Calculated properties

compound  symmetry  method  volume [Å³/atom]
Y$_{3}$SrS$_{4}$  Cmmm, orthorhombic  r²SCAN  22.4